First-principles data

Crystal  Space group  Case  Method  Migration energy for hops restricted to the diffusing species' own sites [eV]
GaAlO3  R32  Al migration by the vacancy mechanism, charge: 3, path: the easiest  r2SCAN on a learned potential's paths  1.53
ordered Ga1.75Al0.25O3  P-1  Al diffusion via vacancies, ion charge: 3, path: the easiest  HSE06 on a learned potential's paths  4.83